r²SCAN gives a Na₁₄LiBa₁₄N₆(110) slab [Fm3̄m] (terminated by a half-occupied layer of Na over 2 Ba, a half-occupied layer of Na, 2 Ba, a half-occupied layer of Na and 2 N) a Δz of surface Na (positive away from the slab center) of -0.44 Å.

r²SCAN gives Ca₂MgIr₄Ga₃ [P4̄m2] a density of states at the Fermi level with spin-orbit coupling of 0.33 per eV per atom.

HSE06 predicts that Heusler Ni₂HfAl [Fm3̄m] has a net spin moment of 0.15 μ_B/atom.

PET-MAD-S 1.6 (machine-learned potential) predicts that ZnPb₃Se₂Te₂ [R3m] (remark: without LO-TO splitting) has a highest-frequency Γ mode without LO–TO splitting of 152 cm-1.